Simulation summary

Within r²SCAN+rVV10, Mn3LiNaRbP3 (space group P4mm, #99) is found to have a volumetric mass density of 3.52 g/cm³, a formation energy ΔEcp relative to the most competing phases of 5 meV atom⁻¹ and an atomisation energy per atom of 3.44 eV atom⁻¹. In2AlN3 (space group P63mc) (no spin) was studied in r2SCAN meta-GGA, where its volumetric mass density equals 5.98 g/cm³ and its atomisation energy per atom equals 4.29 eV atom⁻¹. KTi9Sn2Bi3 (space group C2/m) was studied in r²SCAN+rVV10, where its volumetric mass density equals 6.87 g/cm³, its atomisation energy per atom equals 4.34 eV atom⁻¹ and its electronic density of states at the Fermi level N(EF) equals 0.606 per eV per atom. GaHg2CuSe4 (space group I-42m, #121) was studied in r²SCAN+rVV10, where its volumetric mass density equals 7.05 g/cm³, its formation energy ΔEcp relative to the most competing phases equals 24 meV atom⁻¹ and its atomisation energy per atom equals 2.81 eV atom⁻¹.